[r2SCAN meta-GGA] FeNiSi4Y2 (space group Amm2): g(EF) = 0.42 per eV per atom